Calculated properties

r²SCAN predicts that CaHf2F11 (space group Ibam) has a theoretical VBM-to-CBM gap of the insulating spin channel of 7.77 eV.
r2SCAN+rVV10 predicts that KLiRhCl6 (space group P312) has a theoretical VBM-to-CBM gap of the insulating spin channel of 2.26 eV.
r2SCAN+U gives Rb3Cu2InF9 (space group C2/m) a theoretical VBM-to-CBM gap of the insulating spin channel of 2.78 eV.
r2SCAN+U gives CeNb2VO8 (space group Cmmm) a theoretical VBM-to-CBM gap of the insulating spin channel of 2.67 eV.
r2SCAN+rVV10 predicts that KPu3Cl8 (space group Pm-3m) has a theoretical VBM-to-CBM gap of the insulating spin channel of 5.57 eV.
r²SCAN gives NaCu3MnSe4 (space group P-43m) a theoretical VBM-to-CBM gap of the insulating spin channel of 1.99 eV.